DFT results

r²SCAN+SOC predicts that HfWN2 (space group P-6m2) has a formation energy of -0.84 eV per atom.
DFT (r2SCAN) predicts that HfZrN (space group Pmn21) has a formation energy of -1.38 eV per atom.
r²SCAN+rVV10 predicts that DySb3Se6 (space group P21/m) has a formation energy of -0.74 eV per atom.
BEEF-vdW predicts that Mg2Ni3O8 (space group C2/m) (remark: doubtful: it includes the strain energy of another functional's geometry) has a formation energy of -1.33 eV per atom.
r²SCAN+D3(BJ)-ATM predicts that MgGa2Se2STe (space group P1) (remark: doubtful: it includes the strain energy of another functional's geometry) has a formation energy of -0.88 eV per atom.
SevenNet-0 (machine-learned potential) gives FeGa (space group Pm-3m) a formation energy of -0.14 eV per atom.
DFT (r2SCAN) predicts that Ca3AgGa3Si2 (space group P-62m) has a formation energy of -0.47 eV per atom.
DFT (PBEsol) gives ZrCuGe (space group Pnma) a formation energy of -0.66 eV per atom.
optB88-vdW predicts that Sr2IrRuFe2Ge4 (space group C222) (remark: doubtful: it includes the strain energy of another functional's geometry) has a formation energy of -0.41 eV per atom.
rev-vdW-DF2 predicts that Sn3SSe3Te2 (space group P3m1) has a formation energy of -0.23 eV per atom.
DFT (r2SCAN) gives Y3Mg2CrS8 (space group R-3m) a formation energy of -1.90 eV per atom.
DFT (PBEsol) predicts that PbSi3CGe3 (space group Pmm2) has a formation energy of 0.29 eV per atom.
DFT (PBEsol) predicts that Cs2RuZnC6N6 (space group Fm-3m) has a formation energy of -0.16 eV per atom.
hybrid DFT (HSE06) gives Zn8SSe2Te5 (space group Pmm2) a formation energy of -0.69 eV per atom.
r²SCAN+rVV10 gives NiHfTe4 (space group Pmn21) a formation energy of -0.55 eV per atom.
WC gives YCuAlGa (space group Cmc21) (remark: doubtful: it includes the strain energy of another functional's geometry) a formation energy of -0.51 eV per atom.
DFT (PBEsol) predicts that BaBi4O6Br2 (space group I4/mmm) (remark: doubtful: it includes the strain energy of another functional's geometry) has a formation energy of -1.41 eV per atom.
DFT (r2SCAN) predicts that MnAl (space group Pmma) has a formation energy of -0.31 eV per atom. When MnAl (phase not stated) is measured, the formation enthalpy is -43.4 kJ/mol, or -0.225 eV/atom.
DFT (LDA) predicts that V2SiN2S2 (space group P-6m2) (remark: doubtful: it includes the strain energy of another functional's geometry) has a formation energy of -1.18 eV per atom.
DFT (r2SCAN) gives Cs2CdThO4 (space group P2/m) a formation energy of -2.27 eV per atom.
DFT (r2SCAN) gives Mn2FeSi (space group I4/mmm) a formation energy of -0.23 eV per atom.
r²SCANh gives Sr16Ca7AlNbW7O48 (space group P1) a formation energy of -3.06 eV per atom.
PET-MAD-S 1.6 (machine-learned potential) predicts that Sc4LiCu2Zn (space group R-3m) has a formation energy of -0.24 eV per atom.
r²SCAN+rVV10 predicts that Tl3DySb2S6 (space group C2/m) has a formation energy of -0.83 eV per atom.